Calculated properties

Calculations on In4SnGeS2 (space group #82) with DFT (PBEsol) yield a volume of the unit cell of 463.7 Å³ and a number of formula units Z of 2.
With r²SCAN+rVV10, we obtain for UO2Cl (space group #51) a unit cell volume of 165.4 Å³ and a number of formula units Z of 2.
With DFT (PBEsol), we obtain for Ni3Sn (space group #194) a unit cell volume of 99.36 Å³ and a number of formula units Z of 2.
Calculations on CuAu-ordered GaInP2 (space group P-4m2) with optB88-vdW yield a conventional cell volume of 95.66 Å³ and a number of formula units Z of 1.
With DFT (r2SCAN), we obtain for W2Ru5Al (space group #38) a volume of the unit cell (Z = 2) of 226.1 Å³.
Calculations on La3B2N4 (space group Immm) with DFT (r2SCAN) yield a conventional cell volume (Z = 2) of 256.3 Å³.
Calculations on AsOI (space group #2) with rVV10 yield a cell volume of 152.4 Å³, a number of formula units Z of 2 and a volume per atom of 25.39 Å³.
Calculations on Ta2TiVC4 (space group #10) with DFT (PBE) yield a unit-cell volume (8 atoms) of 83.16 Å³ and a volume per atom of 10.40 Å³.
Calculations on L12 LaSn3 (space group Pm-3m) with DFT (PBE) yield a conventional cell volume (Z = 1) of 111.4 Å³.
Calculations on ZnSnN2 (space group #160) with RPBE+U yield a unit cell volume (hexagonal axes, Z = 3) of 168.1 Å³.
With r²SCAN+rVV10, we obtain for BaSrZrSnO6 (space group #216) a volume of the unit cell of 560.8 Å³ and a number of atoms in the cell of 40.
Calculations on Nb2Sn3S10 (space group #12) with PET-MAD-S 1.6+D3(BJ) (machine-learned potential) yield a volume of the conventional unit cell (30 atoms) of 663.7 Å³.
Calculations on InY3Al2N6 (space group #156) with PET-OMAD-S (machine-learned potential) yield a conventional cell volume (12 atoms) of 179.4 Å³.
With DFT (r2SCAN), we obtain for Ti3FeRh2 (space group Cmmm) a cell volume (12 atoms) of 171.7 Å³.
Calculations on InGa5N6 (space group #6) with PET-MAD-S 1.6 (machine-learned potential) yield a cell volume of 144.4 Å³, a number of atoms in the cell of 12 and a volume per atom of 12.03 Å³.
With DFT (PBE), we obtain for PbSrTi2O6 (space group #225) a unit-cell volume (40 atoms) of 495.3 Å³.